Computed values

## Nd2CuSbO7 (space group Imma)
r2SCAN+U results
ρ_calc: 6.87 g cm⁻³
decomposition energy (negative if stable): 70 meV/atom